Ga2In2Ca3 (C2/m, no. 12) / r2SCAN / elastic tensor component C44: 37.8 GPa / elastic tensor component C55: 35.8 GPa / elastic tensor component C66: 16.1 GPa / elastic tensor component C15: 4.6 GPa / elastic tensor component C25: -2.2 GPa / elastic tensor component C35: 13.0 GPa
InPt5 (Cmmm, no. 65) / r2SCAN / interband contribution to ε2 at 0.5 eV: 98 / interband contribution to ε2 at 0.75 eV: 69 / interband contribution to ε2 at 1 eV: 50 / interband contribution to ε2 at 1.25 eV: 41 / interband contribution to ε2 at 1.5 eV: 40 / interband contribution to ε2 at 2 eV: 27
MgAg2GeO4 (I-4, no. 82), v_Ag defect, site 2c at 0 0.5 0.25 / r²SCAN with HSE06 band edges (remark: further charges may be stable) / (0/-) acceptor level below the conduction band: 0.95 eV
Sr2CeThP4 (P2/m) / r²SCAN+rVV10 / shear modulus: 43.5 GPa / Young's modulus (Y): 108 GPa / Poisson's ratio (μ): 0.24 / crystal density: 5.16 g/cm³ / bulk modulus B: 69.9 GPa / A^U: 0.54
RhPdBaO6 (P312, no. 149) / r2SCAN / Néel transition temperature: 79 K / magnetic ordering temperature in the mean-field approximation: 102 K / Curie-Weiss temperature θCW: 52 K / spin-wave bandwidth: 24 meV / max. magnon speed: 4.9 km s⁻¹ / minimum spin-wave velocity: 3.8 km s⁻¹
vertical ZrNCl/MoSe2 heterostructure of monolayers / HSE06 with r²SCAN's spin-orbit shift / calculated bandgap of MoSe2: 1.795 eV / calculated bandgap of ZrNCl: 2.881 eV
MnLiCl6 (C2/m, no. 12), on the lattice of LiTcCl6 / r²SCAN+rVV10 / magnetic moment per atom: 0.25 μB per atom
AlGa2Pd4La (R-3m, no. 166) / r2SCAN / volume per atom: 17.7 Å³/atom
WFr3F8 (I-42m, no. 121) / r²SCAN+U / magnetic moment per atom: 0.08 μB per atom
Pd4CaGe2 (P42/mnm, no. 136) / r2SCAN / Pd quadrupolar coupling constant CQ (absolute value): 74.2 MHz / highest NQR transition frequency for Pd: 22.2 MHz / electric field gradient Vzz at Ge: 4.02 ×10²¹ V/m² / asymmetry parameter of the electric field gradient at Ge: 0.18 / Ge quadrupolar coupling constant CQ (absolute value): 19.1 MHz / highest NQR transition frequency for Ge: 3.17 MHz
Mn6SiB2 (Immm, no. 71) / r2SCAN / compression modulus: 146 GPa
Pd3Mg (I4/mmm, no. 139) / r2SCAN / C_abs/V of a small sphere in water (400–700 nm): 16 μm²/μm³ / C_abs/V of a small sphere in water (700–1350 nm): 5.6 μm²/μm³
Ba3SrCo4O12 (Pmm2) / r²SCAN+U / crystal density: 5.95 g/cm³
NiLa2Sb (Pnma, no. 62), (001) face, terminated by La over Sb / r²SCAN+rVV10 / E_vac − EF: 2.87 eV
Al2GaPtSc3Ge2 (Amm2, no. 38) / r2SCAN / Bader partial charge averaged over Sc sites: 1.51 e / Bader partial charge averaged over Pt sites: -3.35 e / Bader partial charge averaged over Ga sites: -0.10 e / Bader partial charge averaged over Al sites: 1.63 e / Bader partial charge averaged over Ge sites: -2.17 e
La4PTe2Se (P2/m) / r²SCAN+rVV10 / N(EF) with SOC: 0.45 per eV per atom
ZnCdKBr5 (C2/c, no. 15) / r²SCAN+rVV10 shifted to the HSE06 gap / threshold energy for direct absorption of 1 per micrometer: 4.01 eV / calculated absorption edge offset above Eg: 0.14 eV / threshold energy for direct absorption of 10 per micrometer: 4.59 eV / linear absorption coefficient (direct transitions, 589 nm): 0.00 per μm / ideal solar cell efficiency for a 0.5 μm thick absorber with direct absorption only: 0.0 %
AuCuSc (I4mm, no. 107), (101) face, terminated by Cu over Au and, on the other side, terminated by Sc over Au / r2SCAN / mean specific surface energy: 1.73 J/m^2 / isotropic part of the mean tensile surface stress: 1.3 N/m
chalcopyrite-type ZGP / G0W0@r²SCAN, before the exciton / calculated QP gap Eg (G₀W₀, no e–h interaction): 1.99 eV
germanium triphosphide (GeP3) (R-3m, no. 166) / r2SCAN / C_abs/V of a small sphere in water (400–700 nm): 7.7 μm²/μm³ / C_abs/V of a small sphere in water (700–1350 nm): 9.0 μm²/μm³
C10H10Cl4OTi2 (P21/c, no. 14) / r²SCAN+rVV10 shifted to the HSE06 gap / refractive index at 589 nm for light polarized at 50° to a: 1.91 / refractive index n for 589 nm light polarised at 14° to the c axis: 1.93 / refractive index along the b axis at 589 nm: 1.94
NbCrO5 (P4/nmm, no. 129) / r²SCAN+U+rVV10 / formation enthalpy: -2.27 eV/atom
LaYO2Te (I4mm) / HSE06 / calculated E_gap: 2.26 eV
AlNb2B6 (P6/mmm, no. 191) / r2SCAN / calculated E_gap: 0.00 eV
ordered Ga0.5Al1.5O3 (R-3, no. 148), conduction electrons / r²SCAN + spin-orbit coupling / highest power factor normalised by the relaxation time at 300 K: 2.6 ×10¹⁰ W/(m K² s) / highest power factor normalised by the relaxation time at 600 K: 7.1 ×10¹⁰ W/(m K² s) / highest power factor normalised by the relaxation time at 900 K: 13 ×10¹⁰ W/(m K² s)
Sr5In2Bi6 (Pbam) / r²SCAN+rVV10 / centre of gravity of the occupied Bi 6p states with respect to the Fermi energy: -1.78 eV
rocksalt barium monoselenide, conduction electrons / r²SCAN + spin-orbit coupling / highest power factor normalised by the relaxation time at 300 K: 10 ×10¹⁰ W/(m K² s) / highest power factor normalised by the relaxation time at 600 K: 29 ×10¹⁰ W/(m K² s) / highest power factor normalised by the relaxation time at 900 K: 52 ×10¹⁰ W/(m K² s)
Sc3Ru3AsP2 (P-62m) / r2SCAN / electric field gradient Vzz at Sc: -1.53 ×10²¹ V/m² / asymmetry parameter of the electric field gradient at Sc: 0.92 / Sc quadrupolar coupling constant CQ (absolute value): 8.12 MHz / highest NQR transition frequency for Sc: 1.58 MHz / electric field gradient Vzz at Ru: -2.57 ×10²¹ V/m² / asymmetry parameter of the electric field gradient at Ru: 0.11
Y2RhGa2 (C2/m) / r2SCAN / color coordinate L*: 76 / CIELAB red-green coordinate a*: 2 / CIELAB b* (+ yellow, − blue): 5 / C* (CIELAB color): 5
VSr3N3 (Cmcm, no. 63), at 600 K / r2SCAN / third- to second-order force ratio F3/F2 in percent at classical thermal displacements: 22 / four-phonon scattering as a percentage of all scattering of heat-carrying phonons: 19 / coherence contribution to lattice thermal conductivity in percent: 15
Sc6N5 (C2/m) / r2SCAN / formation enthalpy: -2.00 eV/atom
Sc2CaTe4 (Imma, no. 74) / r²SCAN+rVV10 / compression modulus: 42 GPa